Task: estimate the DFT (PBEsol) result for Nb2Ti2CN [Pm] (remark: doubtful: it relaxed to a cell whose proportions differ from the given one's by over 8%).
Answer: electronic density of states near the Fermi level (within about 0.2 eV) 0.474 states/eV per atom, arithmetic mean of the Voigt and Reuss shear moduli 106.2 GPa, Hill-averaged Young's modulus 274.5 GPa, free-carrier plasma energy averaged over all directions 2.992 eV, ρ × λ (directional average) 17.93 10⁻¹⁶ Ω m² and Poisson's ratio (Voigt–Reuss–Hill average) 0.292

Task: estimate the r²SCAN+rVV10 result for BiAlSe2F4 [P21].
Answer: magnetization M 0.0 μB/atom

Q: What does hybrid DFT (HSE06) give for a (110)-oriented surface of defect chalcopyrite Ga₂ZnSe₄ (top layer half a plane of GaSe₂, then Se, from the bulk band edges)?
A: The surface ionization potential (IP) is 6.9 eV.

Task: estimate the r²SCAN+U result for MoFe₂O₅ [#11].
Answer: max. atomic moment 3.63 μB, saturation magnetization 0.00 T and magnetic energy difference ΔE = E_other − E_FM (lowest-energy other order) -221 meV per magnetic atom

Task: estimate the DFT (r2SCAN) result for In₃TiZr₅ [#193].
Answer: shear modulus G 51.2 GPa, E-modulus 132 GPa, Poisson's coefficient ν 0.29, calculated density 7.13 g/cm³, B 103 GPa and A_U 0.33

Task: estimate the r²SCAN+U+rVV10 result for FeTlCl₄ [#11].
Answer: volume per atom 30 Å³ per atom

Q: What does MS2 give for pyrochlore Hf₂La₂O₇ [#227]?
A: The formation energy per atom is -3.6 eV atom⁻¹.

Q: What does DFT (r2SCAN) give for ZnRh₅Mg₂B₂ [#127]?
A: The incompressibility is 191 GPa.

Q: What does r²SCAN+U give for VRb₃F₆ [#2]?
A: The E_hull is 0.0 meV atom⁻¹ and the calculated density is 3.78 g/cm³.

Task: estimate the DFT (r2SCAN) result for α-AgF2 [Pbca].
Answer: principal EFG component V_zz at the Ag site -13.1 ×10²¹ V/m², EFG asymmetry parameter η at the Ag site 0.09, principal EFG component V_zz at the F site 14.3 ×10²¹ V/m² and EFG asymmetry parameter η at the F site 0.54

Q: What does DFT (r2SCAN) give for WBiY₂O₈ [#65]?
A: The visible light transmission (VLT) through a 10 nm film is 78 %, the hyperbolic bandwidth is 0.99 eV and the interband ε_2 averaged over 800–2500 nm is 0.09.

Q: What does DFT (r2SCAN) give for Ga₄Cu₂PdCa [#166]?
A: The color coordinate L* is 79, the CIELAB a* is 4, the b* coordinate in CIELAB colour space is 9 and the CIELAB chroma is 10.

Task: estimate the r²SCAN with HSE06 band edges result for a substitutional zinc impurity at the copper site (Zn_Cu) in CuMgP [#62] (under the most favorable growth conditions for the defect) (remark: further charges may be stable).
Answer: formation energy for E_F in the middle of the band gap 0.69 eV

Q: What does r²SCAN+D3(BJ) give for C₂HgN₂Se₂ [#14] (-3% [010] uniaxial strain, lateral dimensions fixed)?
A: The direction-averaged hole mass m_h (harmonic mean) is 1.112 m_e, the strain-induced change in total energy is 1.241 meV atom⁻¹ and the uniaxial stress (tension positive) is -0.656 GPa.

Q: What does r²SCAN with HSE06's shift give for amorphous Se₄₈Te₂₇As₁₄Ge₁₁ (remark: a learned potential made the glass)?
A: The index of refraction at 1550 nm is 3.084.

Task: estimate the DFT (r2SCAN) result for Tb₂CuS₂O₁₄Te₂ [#2].
Answer: rms displacement of Tb along the a axis at 298 K 0.078 Å, b-axis RMS displacement of Tb at 298 K 0.075 Å, rms thermal displacement of Tb atoms parallel to c at 298 K 0.080 Å, rms displacement of Cu along the a axis at 298 K 0.073 Å, b-axis RMS displacement of Cu at 298 K 0.098 Å and rms thermal displacement of Cu atoms parallel to c at 298 K 0.091 Å

Task: estimate the DFT (r2SCAN) result for FeRuIrGa [F-43m].
Answer: shear modulus G 121 GPa, E-modulus 312 GPa, Poisson's coefficient ν 0.29, calculated density 12.9 g/cm³, B 249 GPa and A_U 0.24

Q: What does DFT (r2SCAN) give for Fe₂EuBaO₅ [#123]?
A: The volume per atom is 13 Å³ per atom.

Q: What does r²SCAN with HSE06 band edges give for the silicon self-interstitial (Siᵢ) in thortveitite (Sc₂Si₂O₇) (remark: further charges may be stable)?
A: The (4+/2+) defect level above the top of the valence band is 3.19 eV, the (4+/2+) defect level below the bottom of the conduction band is 3.20 eV, the (2+/+) defect level above the top of the valence band is 4.12 eV, the (2+/+) defect level below the bottom of the conduction band is 2.26 eV, the (+/0) defect level above the top of the valence band is 4.42 eV and the donor ionization energy (+/0) is 1.97 eV.

Q: What does DFT (r2SCAN) give for Sc₆SiP₂Se₃ [#12]?
A: The volume-normalised absorption cross-section of a small spherical particle in water over 400–700 nm is 15 μm²/μm³ and the volume-normalised absorption cross-section of a small spherical particle in water over 700–1350 nm is 9.7 μm²/μm³.

Q: What does DFT (r2SCAN) give for PdMgEr [#189] (remark: metallic, and in good metals electrons carry most of the heat)?
A: The ratio of bulk to shear moduli (K/G) is 3.93, the compressional wave velocity is 3.69 km s⁻¹, the transverse speed of sound is 1.61 km s⁻¹, the mean sound velocity v_m is 1.81 km s⁻¹, the Debye characteristic temperature is 196 K and the minimum lattice thermal conductivity is 0.50 W/m-K.

Task: estimate the hybrid DFT (HSE06) result for K3BeZr6Cl15 [C2/c].
Answer: calculated E_g (direct) 1.63 eV and calculated electronic band gap E_g with SOC included 1.60 eV

Task: estimate the PET-OMat-S (machine-learned potential) result for Pb₃GeSi₆ [#160].
Answer: frequency of the lowest Γ-point optical mode (negative values denote imaginary frequencies) 26.61 cm-1

Q: What does DFT (r2SCAN) give for the 193Ir Mössbauer spectrum of RhIr4 [I4/m]?
A: The Ir isomer shift δ (vs. Ir metal) is 0.19 mm/s.

Q: What does DFT (r2SCAN) give for SrAl2O4 [P6122]?
A: The in-plane (ab) electron effective mass is 0.45 m_e and the m_e* along c is 0.44 m_e.

Q: What does DFT (r2SCAN) give for Na14Al4O13 [P21/c]?
A: The mean Bader charge on sodium atoms is 0.85 e, the mean Bader charge on aluminum atoms is 2.53 e and the mean Bader charge on oxygen atoms is -1.70 e.

Q: What does DFT (r2SCAN) give for Pd₂IrSc₈ [#12]?
A: The ε″ (interband, 0.5 eV) is 52, the ε″ (interband, 0.75 eV) is 37, the ε″ (interband, 1 eV) is 27, the ε″ (interband, 1.25 eV) is 25, the ε″ (interband, 1.5 eV) is 22 and the ε″ (interband, 2 eV) is 16.

Task: estimate the hybrid DFT (HSE06) result for a (010)-oriented surface of BaBi₆O₂₀P₄ [#2] (top layer half a plane of O, then half a plane of O, P, half a plane of O and O, from the bulk band edges).
Answer: surface electron affinity 4.6 eV

Task: estimate the r²SCAN+rVV10 result for CdSb₄Se₇ [#164].
Answer: calculated E_g^dir (with SOC) 0.15 eV

Task: estimate the DFT (r2SCAN) result for Fe3Co [I4/mmm].
Answer: Fe 3d contribution to N(E_F) in states per eV per Fe atom 0.30 and Co 3d contribution to N(E_F) in states per eV per Co atom 0.22

Task: estimate the r²SCAN+rVV10 result for CePbTl₂S₄ [#10].
Answer: E_hull 20 meV atom⁻¹, energy of cohesion 4.16 eV atom⁻¹, calculated density 6.72 g/cm³ and formation energy per atom including spin-orbit coupling -1.039 eV atom⁻¹

Task: estimate the hybrid DFT (HSE06) result for Cs₂Np₂PO₄F₇ [#14].
Answer: calculated E_g (direct) 3.47 eV